With r²SCAN+rVV10, we obtain for the LaCu2(10-10) (P6/mmm)/Ag2O(110) (Pn-3m) interface (remark: this method failed a lab check: work of separation) an ideal work of separation of 4.80 J/m².

With r2SCAN, we obtain for BaNbSb2O8 [P-3m1, trigonal] (at the lattice parameters of BaNbP2O8) a mean nearest-neighbor separation of 1.954 Å and a mean distance between the antimony site and the 4 closest atoms of 1.873 Å.

Calculations on the tantalum self-interstitial in AgTaO3 (silver tantalate) [R-3c, rhombohedral] with r²SCAN with HSE06 band edges yield a spectral width of the emission at T = 300 K (h⁺ capture, initial q = +4) of 0.50 eV.

Calculations on the NiRhBi4 (001) surface [P2_1/c, monoclinic] with RPA, on RPBE's structures yield an adsorption energy of OH in the random phase approximation of 0.64 eV, an adsorption energy ΔE_ads of O at the random-phase approximation (RPA) level of 1.16 eV and an adsorption energy difference (O minus OH) in the random phase approximation of 0.52 eV.

With r2SCAN, we obtain for Sc2PtSi2 [Immm, orthorhombic] a main component Vzz of the EFG tensor at Sc of -0.42 ×10²¹ V/m², a Sc-site field-gradient asymmetry parameter of 0.95, a magnitude of e²qQ/h at the Sc site of 2.21 MHz, a highest pure quadrupole resonance frequency of scandium of 0.429 MHz and a main component Vzz of the EFG tensor at Si of 2.45 ×10²¹ V/m².

Calculations on K3MoF8 [C2/c, monoclinic] with r²SCAN+U yield a me* along b of 42 m_0 and an electron effective mass in a direction tilted 4 degrees from the a axis of 43 m_0.

Calculations on In0.375Ga0.625As0.125Sb0.875/In0.25Al0.75As0.5625Sb0.4375 on GaSb(001) with HSE06 + spin-orbit coupling yield a conduction band offset of In0.25Al0.75As0.5625Sb0.4375 with respect to In0.375Ga0.625As0.125Sb0.875 of 0.437 eV, a valence band offset of In0.375Ga0.625As0.125Sb0.875 with respect to In0.25Al0.75As0.5625Sb0.4375 of 0.585 eV, a calculated energy gap of In0.375Ga0.625As0.125Sb0.875 of 0.300 eV and a calculated energy gap of In0.25Al0.75As0.5625Sb0.4375 of 1.32 eV.

Calculations on PbBi2ThSi3O12 [P213] with HSE06 yield a calculated bandgap energy of 5.62 eV.

With r2SCAN, we obtain for TaGe [Immm, orthorhombic] an average interband ε₂ between 800 and 2500 nm of 31.

With r²SCAN with HSE06 band edges, we obtain for the boron vacancy in Ag2AlBS4 [I-4, tetragonal] (at the defect's most favorable μ limit) (remark: further charges may be stable) a midgap formation energy of 1.66 eV.

Calculations on BaIrH5 [Pna21] with r2SCAN yield a c-axis hole effective mass of 2.0 m_0, a mh* along a of 25 m_0 and a b-axis hole effective mass of 39 m_0.

Calculations on PtAgAu2 [Cmmm, orthorhombic] with r2SCAN yield a CIE L* of 81, an a* (CIELAB colour) of 2, a b* of 4 and a CIELAB chroma C* of 4.

Calculations on Pb2ZrTiO6 (PZT 50/50) [P4mm, tetragonal] with r2SCAN yield a main component Vzz of the EFG tensor at Zr of 7.04 ×10²¹ V/m², a Zr-site field-gradient asymmetry parameter of 0.00, a magnitude of e²qQ/h at the Zr site of 30.0 MHz, a highest pure quadrupole resonance frequency of zirconium of 8.99 MHz, a main component Vzz of the EFG tensor at Ti of -2.62 ×10²¹ V/m² and a Ti-site field-gradient asymmetry parameter of 0.00.

With HSE06 + spin-orbit coupling, we obtain for conduction electrons in BaBiO2Cl [Cmcm, orthorhombic] a thermopower at 300 K for a doping level of 1e+18 cm⁻³ of -591 μV/K, a thermopower at 300 K for a doping level of 1e+19 cm⁻³ of -394 μV/K, a thermopower at 300 K for a doping level of 1e+20 cm⁻³ of -203 μV/K and a thermopower at 300 K for a doping level of 1e+21 cm⁻³ of -57 μV/K.

With r²SCAN+U, we obtain for KLi3Fe(C2O4)3 [C2/c, monoclinic] an average K Bader charge of 0.93 e, an average Li Bader charge of 0.91 e, an average Fe Bader charge of 1.52 e, an average C Bader charge of 1.73 e and an average O Bader charge of -1.30 e.

With r²SCAN+rVV10, we obtain for C20H14I2N4O2 [P-1, triclinic] a main component Vzz of the EFG tensor at O of -14.0 ×10²¹ V/m², an O-site field-gradient asymmetry parameter of 0.36, a magnitude of e²qQ/h at the O site of 8.67 MHz, a highest pure quadrupole resonance frequency of oxygen of 2.54 MHz, a main component Vzz of the EFG tensor at I of 135 ×10²¹ V/m² and an I-site field-gradient asymmetry parameter of 0.01.

Calculations on Al3B5N5As3 [P3m1, trigonal] (at the lattice parameters of Al3B5N5P3) with SCAN+rVV10 yield a mean density of states in a window of roughly ±0.4 eV centred on EF of 0.298 states/eV per atom.

Calculations on Ca2GaSn [P2_1/m, monoclinic] with r2SCAN yield a mean atomic volume of 28.3 Å3/atom.

With r2SCAN, we obtain for Hg3Pb2S2Te3 [Cm, monoclinic] a mh* (harmonic average over directions) of 0.473 m_0.

Calculations on Zn4Se3S [R3m, rhombohedral] with the study of doping limits (r²SCAN+rVV10, against HSE06's band edges) yield an n-type doping limit below the conduction band minimum of 0.022 eV and a p-type pinning level E_pin − E_VBM of -0.54 eV.

Calculations on K3TlBr4 [Pm-3m, cubic] with r2SCAN yield a B0 of 17 GPa.

With r2SCAN, we obtain for Ca2CuAlO5 [Ima2, orthorhombic] an average Ca Bader charge of 1.59 e, an average Cu Bader charge of 1.40 e, an average Al Bader charge of 2.55 e and an average O Bader charge of -1.43 e.

With r2SCAN, we obtain for Cu2MoO5 [C2/m, monoclinic] a phonon free energy at 50 K of 65 meV per atom, a phonon free energy at 100 K of 63 meV per atom, a phonon free energy at 200 K of 51 meV per atom, a phonon free energy at 298 K of 31 meV per atom, a phonon free energy at 600 K of -65 meV per atom and a phonon free energy at 1000 K of -247 meV per atom.

Calculations on a neutral H interstitial in KCdSbCl6 [P312] (27-atom cell) with optB88-vdW yield a total magnetic moment per cell of 1 Bohr magnetons and a maximum site-projected spin moment of 0.365 Bohr magnetons.